First-principles data

formula & symmetry & theory & result \\
\hline
delafossite PtCoO$_{2}$ & - & PBEsol & unit cell volume (hexagonal axes, Z = 3) 121.1 Å³ \\
cubic YScIrPd & No. 216 & r2SCAN & unit cell volume (16 atoms) 302.1 Å³; volume per atom 18.88 Å³ \\
trigonal Ta$_{2}$Au$_{2}$Al$_{2}$C & No. 164 & r2SCAN & unit cell volume 108.0 Å³; number of atoms in the cell 7 \\
BaRh2O6 & P-31m & r2SCAN & unit cell volume 132.4 Å³; number of formula units Z 1 \\